With AMSET without the carriers' screening of phonons (r2SCAN's bands fitted to HSE06's, with spin-orbit coupling), we obtain for kesterite Ag2ZnGeSe4 (temperature: 600, bands: hse06, carriers: electrons, doping: 19) a μ_e (AMSET, 600 K) of 219 cm²/(V s), an electron drift mobility along the second-best axis at T = 600 K from AMSET of 207 cm²/(V s), a fraction of electron scattering due to polar phonons in the pure crystal at 600 K of 93 %, an intrinsic electron–polar-phonon scattering rate at 600 K of 51.0 per ps, an electron drift mobility μ computed using AMSET at a carrier density of 10¹⁹ cm⁻³ and 600 K of 152 cm²/(V s) and an electron conductivity σ_n at 600 K (10¹⁹ electrons/cm³, AMSET) of 244 S/cm.